First-principles data

Calculations on MgZnSi2N4 (Pc) ((001) plane strained biaxially by -1%) with PBE+D3 yield a theoretical band gap of 3.53 eV.
With DFT (PBEsol), we obtain for Heusler HfPd2Al (pressure: 16 GPa) a theoretical band gap of 0.00 eV. In experiments on HfPd2Al (L2_1, Fm-3m) at ambient pressure, the band gap is 0 eV (a metal, no gap).